First-principles data

r2SCAN+U predicts that trigonal BiFeO6Pt (space group P-31c) has a convex hull distance ΔE_hull of 74 meV per atom, a N(EF) of 0.07 per eV per atom, a Sommerfeld parameter γ from the bare DOS at EF of 1.53 mJ/(mol K²), a ρ_calc of 8.75 g/cm³ and a formation energy with SOC of -1.043 eV atom⁻¹. r2SCAN gives orthorhombic FeRh2Zr5 (space group Pbam) a convex hull distance ΔE_hull of 110 meV per atom, an energy of cohesion of 5.87 eV atom⁻¹, a N(EF) of 0.68 per eV per atom, a Sommerfeld parameter γ from the bare DOS at EF of 12.72 mJ/(mol K²) and a ρ_calc of 7.74 g/cm³. r2SCAN gives LaCuZn (space group Pmma) a convex hull distance ΔE_hull of 15 meV per atom, an energy of cohesion of 3.38 eV atom⁻¹, a N(EF) of 0.74 per eV per atom, a Sommerfeld parameter γ from the bare DOS at EF of 5.28 mJ/(mol K²) and a ρ_calc of 6.86 g/cm³. r2SCAN gives K3Os2P3 (space group P21/m) a convex hull distance ΔE_hull of 0.0 meV per atom, an energy of cohesion of 4.10 eV atom⁻¹, a N(EF) of 0.62 per eV per atom, a Sommerfeld parameter γ from the bare DOS at EF of 11.76 mJ/(mol K²), a ρ_calc of 5.16 g/cm³ and a formation energy with SOC of -0.468 eV atom⁻¹. r2SCAN gives monoclinic FeNi4Zn (space group C2/m) a convex hull distance ΔE_hull of 96 meV per atom, an energy of cohesion of 4.20 eV atom⁻¹, a N(EF) of 0.89 per eV per atom, a Sommerfeld parameter γ from the bare DOS at EF of 12.60 mJ/(mol K²) and a ρ_calc of 8.88 g/cm³. r2SCAN gives Sr3PdCu (space group P21/m) a convex hull distance ΔE_hull of 57 meV per atom, an energy of cohesion of 2.93 eV atom⁻¹, a N(EF) of 0.59 per eV per atom, a Sommerfeld parameter γ from the bare DOS at EF of 6.95 mJ/(mol K²) and a ρ_calc of 4.31 g/cm³. r2SCAN predicts that Ce2FePt3Si4 (space group P-4m2) has a convex hull distance ΔE_hull of 0.0 meV per atom, an energy of cohesion of 5.86 eV atom⁻¹, a N(EF) of 0.55 per eV per atom, a Sommerfeld parameter γ from the bare DOS at EF of 13.1 mJ/(mol K²), a ρ_calc of 9.80 g/cm³ and a formation energy with SOC of -1.028 eV atom⁻¹. r2SCAN gives La2Pt3ZnSi4 (space group P-4m2) a convex hull distance ΔE_hull of 0.0 meV per atom, an energy of cohesion of 5.58 eV atom⁻¹, a N(EF) of 0.34 per eV per atom, a Sommerfeld parameter γ from the bare DOS at EF of 8.0 mJ/(mol K²), a ρ_calc of 9.44 g/cm³ and a formation energy with SOC of -1.066 eV atom⁻¹. r2SCAN predicts that tetragonal Hf2NiW (space group P4/mmm) has a convex hull distance ΔE_hull of 170 meV per atom, an energy of cohesion of 6.48 eV atom⁻¹, a N(EF) of 0.78 per eV per atom, a Sommerfeld parameter γ from the bare DOS at EF of 7.36 mJ/(mol K²), a ρ_calc of 14.53 g/cm³ and a formation energy with SOC of -0.139 eV atom⁻¹. r2SCAN predicts that Zr6ZnN (space group P-1) has a convex hull distance ΔE_hull of 113 meV per atom, an energy of cohesion of 5.57 eV atom⁻¹, a N(EF) of 0.78 per eV per atom, a Sommerfeld parameter γ from the bare DOS at EF of 14.72 mJ/(mol K²) and a ρ_calc of 6.59 g/cm³. r2SCAN predicts that tetragonal CuGaNiPd (space group I-4m2) has a convex hull distance ΔE_hull of 39 meV per atom, an energy of cohesion of 4.21 eV atom⁻¹, a N(EF) of 0.27 per eV per atom, a Sommerfeld parameter γ from the bare DOS at EF of 2.56 mJ/(mol K²) and a ρ_calc of 9.85 g/cm³. r2SCAN predicts that hexagonal BaGaPd2 (space group P6_3/mmc) has a convex hull distance ΔE_hull of 23 meV per atom, an energy of cohesion of 3.98 eV atom⁻¹, a N(EF) of 0.47 per eV per atom, a Sommerfeld parameter γ from the bare DOS at EF of 4.48 mJ/(mol K²) and a ρ_calc of 7.37 g/cm³. r2SCAN gives orthorhombic Cr2GePd8 (space group Immm) a convex hull distance ΔE_hull of 67 meV per atom, an energy of cohesion of 4.16 eV atom⁻¹, a N(EF) of 0.74 per eV per atom, a Sommerfeld parameter γ from the bare DOS at EF of 19.0 mJ/(mol K²) and a ρ_calc of 10.16 g/cm³. r2SCAN predicts that orthorhombic AuPt2Sr2 (space group Immm) has a convex hull distance ΔE_hull of 18 meV per atom, an energy of cohesion of 4.56 eV atom⁻¹, a N(EF) of 0.32 per eV per atom, a Sommerfeld parameter γ from the bare DOS at EF of 3.75 mJ/(mol K²), a ρ_calc of 10.64 g/cm³ and a formation energy with SOC of -0.849 eV atom⁻¹. r2SCAN gives monoclinic Cu2In2La (space group C2/m) a convex hull distance ΔE_hull of 25 meV per atom, an energy of cohesion of 3.68 eV atom⁻¹, a N(EF) of 0.52 per eV per atom, a Sommerfeld parameter γ from the bare DOS at EF of 6.10 mJ/(mol K²) and a ρ_calc of 7.61 g/cm³. r2SCAN gives monoclinic BaInRh (space group C2/m) a convex hull distance ΔE_hull of 0.0 meV per atom, an energy of cohesion of 3.80 eV atom⁻¹, a N(EF) of 0.60 per eV per atom, a Sommerfeld parameter γ from the bare DOS at EF of 4.23 mJ/(mol K²) and a ρ_calc of 6.90 g/cm³. r2SCAN+U predicts that rhombohedral Ce3O6V (space group R-3) has a convex hull distance ΔE_hull of 71 meV per atom, a N(EF) of 0.70 per eV per atom, a Sommerfeld parameter γ from the bare DOS at EF of 16.5 mJ/(mol K²) and a ρ_calc of 6.24 g/cm³. r2SCAN+rVV10 predicts that YInBi2 (space group P4/mmm) has a convex hull distance ΔE_hull of 101 meV per atom, an energy of cohesion of 3.51 eV atom⁻¹, a N(EF) of 0.46 per eV per atom, a Sommerfeld parameter γ from the bare DOS at EF of 4.36 mJ/(mol K²), a ρ_calc of 8.99 g/cm³ and a formation energy with SOC of -0.476 eV atom⁻¹. r2SCAN gives orthorhombic Au7Mg2Pd2 (space group Immm) a convex hull distance ΔE_hull of 76 meV per atom, an energy of cohesion of 3.55 eV atom⁻¹, a N(EF) of 0.25 per eV per atom, a Sommerfeld parameter γ from the bare DOS at EF of 6.4 mJ/(mol K²), a ρ_calc of 14 g/cm³ and a formation energy with SOC of -0.315 eV atom⁻¹. r2SCAN gives tetragonal C4Ta4Y (space group I4/m) a convex hull distance ΔE_hull of 0.0 meV per atom, an energy of cohesion of 8.06 eV atom⁻¹, a N(EF) of 0.21 per eV per atom, a Sommerfeld parameter γ from the bare DOS at EF of 4.50 mJ/(mol K²), a ρ_calc of 12.07 g/cm³ and a formation energy with SOC of -0.679 eV atom⁻¹. r2SCAN predicts that hexagonal Ag2MgZn9 (space group P6/mmm) has a convex hull distance ΔE_hull of 83 meV per atom, an energy of cohesion of 1.71 eV atom⁻¹, a N(EF) of 0.22 per eV per atom, a Sommerfeld parameter γ from the bare DOS at EF of 6.2 mJ/(mol K²) and a ρ_calc of 7.37 g/cm³. r2SCAN+rVV10 gives Ba6AsS2I3 (space group C2/m) a convex hull distance ΔE_hull of 0.0 meV per atom, an energy of cohesion of 4.20 eV atom⁻¹, a N(EF) of 0.41 per eV per atom, a Sommerfeld parameter γ from the bare DOS at EF of 11.5 mJ/(mol K²), a ρ_calc of 4.90 g/cm³ and a formation energy with SOC of -1.954 eV atom⁻¹. r2SCAN predicts that tetragonal Fe4Si4YZr (space group P4/mmm) has a convex hull distance ΔE_hull of 15 meV per atom, an energy of cohesion of 5.27 eV atom⁻¹, a N(EF) of 0.34 per eV per atom, a Sommerfeld parameter γ from the bare DOS at EF of 8.1 mJ/(mol K²) and a ρ_calc of 5.74 g/cm³. r2SCAN predicts that monoclinic CoLa5Rh (space group P2_1/m) has a convex hull distance ΔE_hull of 62 meV per atom, an energy of cohesion of 4.50 eV atom⁻¹, a N(EF) of 0.87 per eV per atom, a Sommerfeld parameter γ from the bare DOS at EF of 14.42 mJ/(mol K²) and a ρ_calc of 6.39 g/cm³.